According to r2SCAN meta-GGA, Nb₂Ta₁₃ (space group P4₂/mnm) has a conventional cell volume (30 atoms) of 554.4 Å³ and a volume per atom of 18.48 Å³.

According to GAM, Al₃AuZr₂ (space group R-3m) has a unit cell volume (hexagonal axes, 18 atoms) of 319.0 Å³ and a volume per atom of 17.72 Å³.

According to r2SCAN+rVV10, NpO₅C (space group Imm2) has a unit-cell volume of 184.7 Å³, a number of atoms in the cell of 14 and a volume per atom of 13.19 Å³.

According to r2SCAN meta-GGA, SiGe (space group R-3m) has a unit cell volume (hexagonal axes) of 257.0 Å³ and a number of atoms in the cell of 12.

At the r2SCAN meta-GGA level, FeCoGe2 (space group P21) shows a volume of the unit cell (Z = 2) of 99.68 Å³.

According to SevenNet-l3i5 (machine-learned potential), Ni₃CoB₄ (space group Cm) has a volume of the conventional unit cell (16 atoms) of 128.0 Å³ and a volume per atom of 8.002 Å³.

At the r2SCAN+D3(BJ) level, 1T-SnSe₂ (space group P-3m1) shows a cell volume of 78.89 Å³, a number of atoms in the cell of 3 and a volume per atom of 26.30 Å³.

According to r2SCAN+rVV10, RbSrBr3 (space group Cmcm) has a cell volume V of 720.0 Å³ and a number of formula units Z of 4.

According to PET-MAD-S 1.6 (machine-learned potential), InScTeS₅ (space group P1) has a cell volume of 225.8 Å³ and a number of atoms in the cell of 8.

At the r2SCAN+rVV10 level, HfBa₂Te₄ (space group P2₁/m) shows a unit-cell volume of 554.8 Å³ and a number of formula units Z of 2.

At the HSEsol level, LuRb₂CsTe₃ (space group C2/m) shows a unit cell volume (Z = 4) of 1354 Å³.

At the rVV10 level, SnAgSb (space group P3m1) shows a cell volume V of 80.50 Å³, a number of atoms in the cell of 3 and a volume per atom of 26.83 Å³.